Calculated properties

When CaRhAl5 in P4/mmm is calculated with r2SCAN, the (ρλ)_max (worst transport axis) is 22.6 ×10⁻¹⁶ Ω m².
We ran r2SCAN on MgHf2Co2 in P4/mbm and found that its (ρλ)_max (worst transport axis) is 19.4 ×10⁻¹⁶ Ω m².
When Ca2MgPt3Ga4 in P-4m2 is calculated with r2SCAN, the (ρλ)_max (worst transport axis) is 29.9 ×10⁻¹⁶ Ω m².
When CaAu5Zn2 in Immm is calculated with r2SCAN, the (ρλ)_max (worst transport axis) is 21.3 ×10⁻¹⁶ Ω m².
When SrCa3Au4 in P4/mmm is calculated with r2SCAN, the (ρλ)_max (worst transport axis) is 10.6 ×10⁻¹⁶ Ω m².
When Nb5V5Si6 in Pm is calculated with r2SCAN, the (ρλ)_max (worst transport axis) is 34.4 ×10⁻¹⁶ Ω m² and the current spin polarization is -18 %.
We ran r²SCAN+rVV10 on Rb2Pd3P2 in C2 and found that its (ρλ)_max (worst transport axis) is 482 ×10⁻¹⁶ Ω m².
We ran r2SCAN on Y4CAsS2 in I4/mmm and found that its (ρλ)_max (worst transport axis) is 30.5 ×10⁻¹⁶ Ω m².
We ran r2SCAN on Mg3Au in P6_3/mmc and found that its (ρλ)_max (worst transport axis) is 21.0 ×10⁻¹⁶ Ω m².
When TiMo in Amm2 is calculated with r2SCAN, the (ρλ)_max (worst transport axis) is 13.3 ×10⁻¹⁶ Ω m².
When NbWPd in P4/nmm is calculated with r2SCAN, the (ρλ)_max (worst transport axis) is 17.2 ×10⁻¹⁶ Ω m².
When Y4AgIn3 in P4/mmm is calculated with r2SCAN, the (ρλ)_max (worst transport axis) is 24.5 ×10⁻¹⁶ Ω m².